Ti2FePdSb2 in I-42d
functional: r²SCAN
vibrational free energy (50 K): 35 meV/atom
vibrational free energy (100 K): 32 meV/atom
vibrational free energy (200 K): 16 meV/atom
vibrational free energy (298 K): -10 meV/atom
vibrational free energy (600 K): -134 meV/atom
vibrational free energy (1000 K): -356 meV/atom

Ba3Al2P4 in C2/c, electrons
functional: HSE06+SOC
Seebeck coefficient at 600 K (doping 1e+18 per cm³): -646 μV/K
Seebeck coefficient at 600 K (doping 1e+19 per cm³): -448 μV/K
Seebeck coefficient at 600 K (doping 1e+20 per cm³): -254 μV/K
Seebeck coefficient at 600 K (doping 1e+21 per cm³): -88 μV/K

Sr4CaO5 in I4/m
functional: r²SCAN
energy above hull: 20 meV/atom
cohesive energy: 5.35 eV/atom
density: 4.73 g/cm³

Ga3RhBa4 in Pmm2, #25
functional: r²SCAN
resistivity times mean free path along worst axis: 59.0 ×10⁻¹⁶ Ω m²

CsIOF4 in Pnma
functional: r²SCAN
mean on site force constant (Cs): 27 N/m
mean on site force constant (I): 650 N/m
mean on site force constant (O): 278 N/m
mean on site force constant (F): 97 N/m

Ru4ZnSi3 in R-3m
functional: r²SCAN
magnetic moment: 0.00 μB/atom

CuPt-ordered GaInP2, Sn substitutional on In (SnIn), in the growth that favours it most
functional: r2SCAN with HSE06 band edges
formation energy with Fermi level in mid gap: -0.06 eV

TiZnF6 in R-3, #148, interstitial Ti (Ti_i), in the growth that favours it most
functional: r2SCAN with HSE06 band edges
remark: further charges may be stable
formation energy with Fermi level at valence band top (charge 0): 2.93 eV

Co2RuNb in P4/mmm, #123, +1.5% shear strain between [001] and [110]
functional: DFT-LDA
density of states within about 0.2 eV of the Fermi level: 1.020 states/eV per atom
mean Fermi velocity: 3.387 10⁵ m/s
energy relative to the unstrained cell: 1.627 meV/atom
shear stress: 2.848 GPa

Na2IrO6H6 in P-1, #2, 193Ir Mössbauer spectrum
functional: r2SCAN+rVV10
isomer shift against Ir metal (Ir): -1.10 mm/s

GaAl2InAs2Sb2 in Pm, #6
functional: PET-OMAD-S (machine-learned potential)
lowest optical phonon at the zone centre (negative if imaginary): 37.06 cm⁻¹

CrGeS3 in R-3, #148
functional: r2SCAN+rVV10
largest spin moment within a sphere: 2.75 μB